DFT results

RhS₃Tl₂ (P2₁/m, #11); r2SCAN; DOS at E_F with SOC 0.37 per eV per atom
Mo3Cr4 (I4/mmm); r2SCAN; theoretical bandgap 0.00 eV